DFT-r2SCAN gives ordered Ta0.5Nb0.5N (P3m1, No. 156) a unit cell volume (12 atoms) of 156.7 Å³.
DFT-HSE06 gives TaTiNb4Si4 (P4/m, No. 83) a volume of the conventional unit cell of 154.9 Å³ and a number of formula units Z of 1.
DFT-PBE predicts that zirconium orthogermanate (Pmn2_1, No. 31) has a unit cell volume (12 atoms) of 137.1 Å³.
DFT-PBEsol predicts that Nb2O5 (C2/m) has a unit cell volume of 247.5 Å³ and a number of atoms in the cell of 14.
PBE+D3(BJ) gives SbSI (Pnma) a cell volume V (12 atoms) of 345.2 Å³.
DFT-PBEsol gives Ba2SrHf3O9 (P4/mmm, No. 123) a unit cell volume of 212.1 Å³ and a number of formula units Z of 1.
DFT (LDA) gives InGa2PAs2 (Cm, No. 8) a unit cell volume of 276.2 Å³ and a number of atoms in the cell of 12.
PET-OMat-S (machine-learned potential) gives GaSb2BBi4 (P3m1, No. 156) a unit cell volume of 282.0 Å³, a number of formula units Z of 1 and a volume per atom of 35.25 Å³.
GFN1-xTB (tight binding) predicts that zinc blende indium(III) phosphide has a volume of the unit cell of 213.3 Å³ and a number of atoms in the cell of 8.
MACE-MPA-0+D3(BJ) (machine-learned potential) predicts that La2BiAlO6 (I4/m) has a volume of the unit cell (Z = 2) of 271.1 Å³.
r2SCAN+rVV10 gives Ba4PtAg (C2/c, No. 15) a unit-cell volume of 1119 Å³, a number of atoms in the cell of 24 and a volume per atom of 46.63 Å³.
rev-vdW-DF2 gives Sc3SnTe2 (Immm, No. 71) a unit cell volume (Z = 2) of 305.8 Å³.
DFT-PBEsol predicts that Ba2HgCuO4 (P4/mmm, No. 123) has a cell volume V of 144.3 Å³, a number of formula units Z of 1 and a volume per atom of 18.03 Å³.
DFT-PBEsol gives LiSc4B4O2N (P-3m1) a unit cell volume (Z = 2) of 242.9 Å³ and a volume per atom of 10.12 Å³.
PET-OMat-S (machine-learned potential) gives trihafnium tetranitride (I-43d, No. 220) a volume of the unit cell (Z = 4) of 434.6 Å³.
vdW-DF-cx predicts that Au4Ag2Cd3 (C2/m, No. 12) has a cell volume (18 atoms) of 329.5 Å³.